Simulation summary

We ran r2SCAN+rVV10 on InAlTe2 in I4/mcm and found that its n(Te 5p) per atom summed over filled states is 4.4 and its Te 5p-band center vs. VBM (occupied states) is -2.81 eV.
We ran DFT-r2SCAN on Au1 Ga2 Y1 in Cmcm and found that its n(Ga 4p) per atom summed over filled states is 2.3 and its DOS-weighted average of E − EF over occupied Ga 4p states is -3.58 eV.
When SrCa2PdO5 in Immm is calculated with DFT-r2SCAN, the n(Pd 4d) per atom summed over filled states is 7.8, the Pd 4d-band center vs. VBM (occupied states) is -4.08 eV, the n(O 2p) per atom summed over filled states is 5.2 and the O 2p-band center vs. VBM (occupied states) is -2.27 eV.
When Mg6In5Ga in C2/m is calculated with DFT-r2SCAN, the n(Ga 4p) per atom summed over filled states is 2.6 and the DOS-weighted average of E − EF over occupied Ga 4p states is -2.73 eV.
We ran DFT-r2SCAN on Al2 La1 Pt1 Rh1 in P4/nmm and found that its n(Pt 5d) per atom summed over filled states is 9.0, its DOS-weighted average of E − EF over occupied Pt 5d states is -3.80 eV, its n(Al 3p) per atom summed over filled states is 2.0 and its DOS-weighted average of E − EF over occupied Al 3p states is -3.10 eV.
When Br7 I1 Zr3 in P3m1 is calculated with r2SCAN+rVV10, the n(Zr 4d) per atom summed over filled states is 2.8, the n(I 5p) per atom summed over filled states is 5.0, the I 5p-band center vs. VBM (occupied states) is -3.72 eV, the n(Br 4p) per atom summed over filled states is 5.3 and the Br 4p-band center vs. VBM (occupied states) is -3.75 eV.
We ran DFT-r2SCAN on Hf5Mn4Rh in P4/mmm and found that its n(Hf 5d) per atom summed over filled states is 3.1, its DOS-weighted average of E − EF over occupied Hf 5d states is -2.26 eV, its n(Mn 3d) per atom summed over filled states is 5.9, its DOS-weighted average of E − EF over occupied Mn 3d states is -1.78 eV, its n(Rh 4d) per atom summed over filled states is 8.3 and its DOS-weighted average of E − EF over occupied Rh 4d states is -3.33 eV.
We ran DFT-r2SCAN on La3Pd3Cu in C2/m and found that its n(La 5d) per atom summed over filled states is 2.1, its DOS-weighted average of E − EF over occupied La 5d states is -2.20 eV, its n(La 4f) per atom summed over filled states is 0.2, its DOS-weighted average of E − EF over occupied La 4f states is -2.22 eV, its n(Pd 4d) per atom summed over filled states is 9.3 and its DOS-weighted average of E − EF over occupied Pd 4d states is -3.29 eV.
We ran DFT-r2SCAN on Al1 K1 O5 W1 in C2/c and found that its n(O 2p) per atom summed over filled states is 5.0 and its O 2p-band center vs. VBM (occupied states) is -2.19 eV.
We ran DFT-r2SCAN on In1 V5 in Cmmm and found that its n(V 3d) per atom summed over filled states is 3.9, its DOS-weighted average of E − EF over occupied V 3d states is -1.69 eV, its n(In 5s) per atom summed over filled states is 1.2, its DOS-weighted average of E − EF over occupied In 5s states is -6.62 eV, its n(In 5p) per atom summed over filled states is 2.7 and its DOS-weighted average of E − EF over occupied In 5p states is -3.02 eV.
When Br6 Li1 Tl1 Zn2 in C2/c is calculated with r2SCAN+rVV10, the n(Tl 6s) per atom summed over filled states is 2.0, the Tl 6s-band center vs. VBM (occupied states) is -3.40 eV, the n(Tl 6p) per atom summed over filled states is 0.9, the n(Zn 3d) per atom summed over filled states is 10, the Zn 3d-band center vs. VBM (occupied states) is -6.22 eV and the n(Br 4p) per atom summed over filled states is 5.6.
We ran DFT-r2SCAN on Ag6 Au1 Ga1 in P4/mmm and found that its n(Ag 4d) per atom summed over filled states is 9.8, its DOS-weighted average of E − EF over occupied Ag 4d states is -4.92 eV, its n(Au 5d) per atom summed over filled states is 9.8, its DOS-weighted average of E − EF over occupied Au 5d states is -4.32 eV, its n(Ga 4s) per atom summed over filled states is 1.5 and its DOS-weighted average of E − EF over occupied Ga 4s states is -6.37 eV.
We ran DFT-r2SCAN on GdV2Al20 in Fd-3m and found that its n(Al 3p) per atom summed over filled states is 2.1 and its DOS-weighted average of E − EF over occupied Al 3p states is -4.34 eV.
When Bi2 C1 Sc2 Zr2 in I4/mmm is calculated with DFT-r2SCAN, the n(Bi 6s) per atom summed over filled states is 1.7, the DOS-weighted average of E − EF over occupied Bi 6s states is -11.71 eV, the n(Bi 6p) per atom summed over filled states is 3.8 and the DOS-weighted average of E − EF over occupied Bi 6p states is -3.35 eV.
We ran DFT-r2SCAN on Co1 Fe3 in Cmmm and found that its n(Fe 3d) per atom summed over filled states is 6.8, its DOS-weighted average of E − EF over occupied Fe 3d states is -2.55 eV, its n(Co 3d) per atom summed over filled states is 7.8 and its DOS-weighted average of E − EF over occupied Co 3d states is -2.59 eV.
We ran DFT-r2SCAN on Mn2 N4 Sr3 in Pnna and found that its n(Mn 3d) per atom summed over filled states is 5.3, its Mn 3d-band center vs. VBM (occupied states) is -3.09 eV, its n(N 2p) per atom summed over filled states is 4.5 and its N 2p-band center vs. VBM (occupied states) is -3.65 eV.
When C6H4CuN6O2 in P2_1/m is calculated with r2SCAN+rVV10, the n(N 2p) per atom summed over filled states is 3.3, the N 2p-band center vs. VBM (occupied states) is -4.75 eV, the n(H 1s) per atom summed over filled states is 0.6 and the H 1s-band center vs. VBM (occupied states) is -6.46 eV.
We ran DFT-r2SCAN on As1 Ca2 Ge3 Ni4 in P4mm and found that its n(As 4s) per atom summed over filled states is 1.7, its DOS-weighted average of E − EF over occupied As 4s states is -11.98 eV, its n(As 4p) per atom summed over filled states is 4.1 and its DOS-weighted average of E − EF over occupied As 4p states is -4.20 eV.
When La1 Ru3 Ta2 in P4/mmm is calculated with DFT-r2SCAN, the n(La 5d) per atom summed over filled states is 2.4, the DOS-weighted average of E − EF over occupied La 5d states is -1.70 eV, the n(La 4f) per atom summed over filled states is 0.2, the DOS-weighted average of E − EF over occupied La 4f states is -1.08 eV, the n(Ta 5d) per atom summed over filled states is 3.7 and the DOS-weighted average of E − EF over occupied Ta 5d states is -3.35 eV.
We ran r2SCAN+rVV10 on hexagonal antiperovskite Ba3SbN in P63/mmc and found that its n(Ba 5p) per atom summed over filled states is 6.0, its Ba 5p-band center vs. VBM (occupied states) is -13.20 eV, its n(Sb 5s) per atom summed over filled states is 1.8, its Sb 5s-band center vs. VBM (occupied states) is -7.91 eV, its n(Sb 5p) per atom summed over filled states is 4.8 and its Sb 5p-band center vs. VBM (occupied states) is -1.12 eV.
When As1 Cr1 O6 Sc1 in P4_2nm is calculated with r2SCAN+U, the n(Sc 3d) per atom summed over filled states is 1.1, the Sc 3d-band center vs. VBM (occupied states) is -3.48 eV, the n(Cr 3d) per atom summed over filled states is 3.9, the Cr 3d-band center vs. VBM (occupied states) is -3.14 eV, the n(As 4s) per atom summed over filled states is 0.6 and the As 4s-band center vs. VBM (occupied states) is -9.91 eV.
When Cu6Zn6Sn in Immm is calculated with DFT-r2SCAN, the n(Cu 3d) per atom summed over filled states is 9.8, the DOS-weighted average of E − EF over occupied Cu 3d states is -3.41 eV, the n(Zn 3d) per atom summed over filled states is 10, the DOS-weighted average of E − EF over occupied Zn 3d states is -7.79 eV, the n(Sn 5s) per atom summed over filled states is 1.8 and the DOS-weighted average of E − EF over occupied Sn 5s states is -7.12 eV.
When Ag8TeSe2 in Cm is calculated with DFT-r2SCAN, the n(Se 4p) per atom summed over filled states is 4.9 and the DOS-weighted average of E − EF over occupied Se 4p states is -3.25 eV.
When Cl6 K1 Tl2 U1 in C2/m is calculated with r2SCAN+U, the n(U 5f) per atom summed over filled states is 3.2, the U 5f-band center vs. VBM (occupied states) is -0.09 eV, the n(Cl 3p) per atom summed over filled states is 5.5 and the Cl 3p-band center vs. VBM (occupied states) is -4.10 eV.
We ran r2SCAN+rVV10 on Cl6 In1 Na1 Pa1 in P-31c and found that its n(In 5s) per atom summed over filled states is 1.9, its In 5s-band center vs. VBM (occupied states) is -3.14 eV, its n(In 5p) per atom summed over filled states is 0.7, its n(Pa 6d) per atom summed over filled states is 2.1, its n(Pa 5f) per atom summed over filled states is 1.8 and its Pa 5f-band center vs. VBM (occupied states) is -1.56 eV.
We ran DFT-r2SCAN on Au1 Cu1 Nb1 Ti1 in P4mm and found that its n(Ti 3d) per atom summed over filled states is 2.8, its DOS-weighted average of E − EF over occupied Ti 3d states is -1.94 eV, its n(Nb 4d) per atom summed over filled states is 4.4, its DOS-weighted average of E − EF over occupied Nb 4d states is -2.16 eV, its n(Cu 3d) per atom summed over filled states is 9.6 and its DOS-weighted average of E − EF over occupied Cu 3d states is -3.46 eV.
We ran DFT-r2SCAN on Ag1 Pd2 Sr1 in R-3m and found that its n(Pd 4d) per atom summed over filled states is 9.6, its DOS-weighted average of E − EF over occupied Pd 4d states is -2.44 eV, its n(Ag 4d) per atom summed over filled states is 9.9 and its DOS-weighted average of E − EF over occupied Ag 4d states is -4.89 eV.
When Fe1 Ru4 Ti5 in P4/mmm is calculated with DFT-r2SCAN, the n(Ti 3d) per atom summed over filled states is 2.8, the DOS-weighted average of E − EF over occupied Ti 3d states is -2.55 eV, the n(Fe 3d) per atom summed over filled states is 6.9, the DOS-weighted average of E − EF over occupied Fe 3d states is -1.89 eV, the n(Ru 4d) per atom summed over filled states is 7.4 and the DOS-weighted average of E − EF over occupied Ru 4d states is -2.96 eV.
We ran DFT-r2SCAN on Ga4 Pt7 Y3 in C2/m and found that its n(Y 4d) per atom summed over filled states is 2.0, its DOS-weighted average of E − EF over occupied Y 4d states is -3.17 eV, its n(Pt 5d) per atom summed over filled states is 9.0, its DOS-weighted average of E − EF over occupied Pt 5d states is -3.65 eV, its n(Ga 4s) per atom summed over filled states is 1.2 and its DOS-weighted average of E − EF over occupied Ga 4s states is -7.42 eV.
We ran DFT-r2SCAN on As4 Ni6 P2 Sr3 in Immm and found that its n(P 3p) per atom summed over filled states is 3.9 and its DOS-weighted average of E − EF over occupied P 3p states is -4.81 eV.
When YCr2O6 in P-31m is calculated with r2SCAN+U, the n(Y 4d) per atom summed over filled states is 1.0, the DOS-weighted average of E − EF over occupied Y 4d states is -3.85 eV, the n(Cr 3d) per atom summed over filled states is 3.9, the DOS-weighted average of E − EF over occupied Cr 3d states is -3.59 eV, the n(O 2p) per atom summed over filled states is 4.8 and the DOS-weighted average of E − EF over occupied O 2p states is -3.36 eV.
When Fe3 Ni1 V12 in Pmmm is calculated with DFT-r2SCAN, the n(V 3d) per atom summed over filled states is 4.0, the DOS-weighted average of E − EF over occupied V 3d states is -1.76 eV, the n(Fe 3d) per atom summed over filled states is 6.8, the DOS-weighted average of E − EF over occupied Fe 3d states is -2.24 eV, the n(Ni 3d) per atom summed over filled states is 8.7 and the DOS-weighted average of E − EF over occupied Ni 3d states is -2.74 eV.